Simulation summary

## Na$_2$AuSb in Cmcm, no. 63, temperature: 600, bands: hse06, carriers: holes, doping: 19
r²SCAN's bands fitted to HSE06's (with spin-orbit coupling) results
HSE06+SOC band gap of the bands used: 0.55 eV

## wurtzite-derived Mg$_2$SbN$_3$
r²SCAN's bands fitted to HSE06's (with spin-orbit coupling) results
HSE06+SOC band gap of the bands used: 2.71 eV